Crystal	Symmetry	Case	experiment	Theory	Result
Ru4AlSi3	I4/mmm	-	-	r2SCAN	hull distance 5 meV/atom; cohesive energy (E_coh) 6.08 eV atom⁻¹; electronic density of states at the Fermi level N(EF) 0.17 per eV per atom; bare Sommerfeld coefficient 3.20 mJ/(mol K²); density 8.59 g/cm3
DyCo2Si2	No. 139	-	-	r2SCAN	entropy of lattice vibrations at 50 K 7.0 J/(mol K); entropy of lattice vibrations at 100 K 30.5 J/(mol K); entropy of lattice vibrations at 200 K 81.0 J/(mol K); entropy of lattice vibrations at 298 K 121.5 J/(mol K); entropy of lattice vibrations at 600 K 202.0 J/(mol K); entropy of lattice vibrations at 1000 K 264.0 J/(mol K)
Ni2AuCu(110) surface	No. 99	5.7 Å film	-	PBEsol+DMFT	Sommerfeld constant 58.12 mJ/(mol K²)
LaRhNiP2	No. 119	-	-	PBEsol+DMFT	Sommerfeld constant 7.985 mJ/(mol K²)
Ca2BiH	P4/nmm	-	-	r2SCAN	constant-volume heat capacity (Cv, 50 K) 31.2 J/(mol K); constant-volume heat capacity (Cv, 100 K) 56.0 J/(mol K); constant-volume heat capacity (Cv, 200 K) 72.0 J/(mol K); constant-volume heat capacity (Cv, 298 K) 80.4 J/(mol K); constant-volume heat capacity (Cv, 600 K) 92.4 J/(mol K); constant-volume heat capacity (Cv, 1000 K) 96.8 J/(mol K)
aluminum nitride (AlN)	No. 136	-	AlN (P63mc): standard entropy 20.17 J/(mol K) (298.15 K); AlN (hexagonal, P63mc): linear thermal expansion coefficient 5.7 10⁻⁶/K; AlN (wurtzite, P63mc): heat capacity 30.1 J/(mol K) (298 K)	PBEsol	wavenumber of the lowest-lying optical phonon at the Brillouin zone centre (negative if imaginary) 141.3 1/cm; average linear thermal expansion coefficient at 300 K 2.895 ppm/°C; thermodynamic Grüneisen parameter γth at 300 K 0.698; isobaric heat capacity at 300 K 30.74 J/(mol K); S at 298.15 K 21.22 J/(mol K)
Ti4MoNi	No. 123	-	-	r2SCAN	hull distance 68 meV/atom; cohesive energy (E_coh) 4.95 eV atom⁻¹; electronic density of states at the Fermi level N(EF) 1.37 per eV per atom; bare Sommerfeld coefficient 19.32 mJ/(mol K²); density 6.25 g/cm3
Th6Mn23-type Zr6Fe23	-	-	-	r2SCAN	hull distance 5 meV/atom; cohesive energy (E_coh) 5.01 eV atom⁻¹; electronic density of states at the Fermi level N(EF) 0.58 per eV per atom; bare Sommerfeld coefficient 39.7 mJ/(mol K²); density 7.50 g/cm3
B2 RuGa	-	-	-	PBEsol+DMFT	Sommerfeld constant 5.320 mJ/(mol K²)
Y4SbAsS2	P2/m	-	-	r2SCAN	hull distance 43 meV/atom; cohesive energy (E_coh) 5.39 eV atom⁻¹; electronic density of states at the Fermi level N(EF) 0.34 per eV per atom; bare Sommerfeld coefficient 6.48 mJ/(mol K²); density 5.29 g/cm3; ΔHf (incl. SOC) -1.912 eV atom⁻¹
V2FeCo2	No. 36	-	-	r2SCAN	hull distance 218 meV/atom; cohesive energy (E_coh) 4.66 eV atom⁻¹; electronic density of states at the Fermi level N(EF) 0.61 per eV per atom; bare Sommerfeld coefficient 7.25 mJ/(mol K²); density 7.73 g/cm3
Y2ZrN3	P-3m1	-	-	PET-MAD corrected by r2SCAN, by thermodynamic integration	ΔH_fus (DFT-corrected potential) 308.4 kJ/mol; volume change on fusion from a machine-learning potential with DFT corrections 21.8 %; melting point 3214 K